DFT results

| Crystal | Space group | Case | Functional | Result |
|---|---|---|---|---|
| AgAl(SeO3)2 | Pna21 | - | DFT-r2SCAN | electron DOS effective mass 1.2 mₑ; conduction band effective density of states Nc at 300 K 3.2e+19 cm⁻³; gap to the next-higher conduction band 0.06 eV; mh 3.7 mₑ; density-of-states mass md* for holes 4.9 mₑ; NV (300 K) 2.7e+20 cm⁻³ |
| MgSc3Fe2 | P4/mmm, no. 123 | (101)-oriented surface, 11.9 Å film | PBEsol+DMFT | maximum dynamically screened moment of a d shell in the paramagnetic state 2.418 μ_B; largest equal-time local magnetic moment of any d shell 2.636 μ_B |